compound & space group & functional & remark & result \\
\hline
In(001) [I4/mmm] deposited on Bi4Si3O12(100) [I-43d] & - & r²SCAN+rVV10 & this method failed a lab check: work of separation & work of separation 0.812 J/m² \\
chalcopyrite cadmium germanium diphosphide & I-42d & r²SCAN+rVV10 & - & relative energy of the α-NaFeO2-type form 273 meV per atom \\
Nd3RuO7 & Amm2 & r²SCAN shifted to the HSE06 gap & - & refractive index at long wavelengths 2.27; electronic permittivity 5.17; refractive index at 589 nm 2.42; birefringence at long wavelengths 0.037; birefringence at 589 nm 0.042; onset of direct absorption at 1 per μm 2.68 eV \\
Cs2AcPu3O12 & C2/m & r²SCAN+U & - & electrons per atom (filled shells, Pu 6d) 1.6; band centre from the valence band top (filled shells, Pu 6d) -3.69 eV; electrons per atom (filled shells, Pu 5f) 4.7; band centre from the valence band top (filled shells, Pu 5f) -2.13 eV; electrons per atom (filled shells, O 2p) 4.5; band centre from the valence band top (filled shells, O 2p) -2.64 eV \\